DFT results

VNi5Ir6 intermetallic in Immm | r²SCAN | net moment: 1.53 μB/formula unit
lanthanum copper silicide (LaCu5Si3) in Cmcm | GGA-PBEsol | net magnetic moment: 0.00 μB per formula unit
HoCuPH in P4/nmm | r²SCAN (remark: 4f moments left out) | magnetic moment: 0.00 μB per formula unit
orthorhombic Cd2SnO4 | HSE | net magnetic moment: 0.00 μB per formula unit
BaMg3ThN4 in R-3m | r²SCAN | total magnetic moment per formula unit: 0.00 μB
Nb3Mo in Fm-3m | r²SCAN | total magnetic moment per formula unit: 0.00 μ_B
A15 Nb3Sb | r²SCAN | net magnetic moment: 0.00 μB/formula unit
Ba4CeMn3O12 in R-3m | r²SCAN | net moment per formula unit: 0.00 μB
Fe3PdPtNi intermetallic in P3m1 | DFT-LDA (remark: doubtful; another spin order may be lower) | magnetic moment: 9.49 μB per formula unit
Gd2NiCu3 in Pmc21 | GGA-PBE | total magnetic moment: 14.53 μB per formula unit
Rb3BP2 in C2/c | r²SCAN | total spin moment: 0.00 μB/formula unit
barium neodymium palladium oxide (BaNd2PdO5) in P4/mbm | r²SCAN (remark: 4f moments left out) | total magnetic moment: 0.00 μB per formula unit
strontium cobalt ruthenium oxide (Sr2CoRuO6) in C2/m | r²SCAN | total magnetic moment per formula unit: 0.00 μ_B
Sr2GeSe2S2 in Ama2 | r²SCAN | total magnetic moment per formula unit: 0.00 μ_B
LiCrGe2O6 in P21/c | r2SCAN0 | magnetic moment: 3.0 μB/formula unit
magnesium molybdenum oxide (MgMo5O8) in P2_1/c | r²SCAN | total magnetic moment: 0.00 μB per formula unit
BaSrLaRuO6 in R3 | r²SCAN (remark: another spin order may be lower) | net magnetic moment: 3.0 μB per formula unit
CsBiP2S6 in P2_1 | r2SCAN+rVV10 | total magnetic moment: 0.00 μB per formula unit
CsAgSiTe3 in P222_1 | r2SCAN+rVV10 | total magnetic moment: 0.00 μB/formula unit
MnPt2Ni9 intermetallic in P-3m1 | DFT-LDA (remark: another spin order may be lower) | total spin moment: 8.28 μB per formula unit
BaMg6Zn4 intermetallic in P-6m2 | r²SCAN | total magnetic moment per formula unit: 0.00 μB
Fe2In3 in P-3m1 | HSE (remark: another spin order may be lower) | net magnetic moment: 5.02 μB per formula unit
CoFe intermetallic in R-3m | GGA-PBEsol (remark: doubtful) | total magnetic moment: 3.77 μB per formula unit
SrTiO3 in R3m | r²SCAN | total magnetic moment: 0.00 μB/formula unit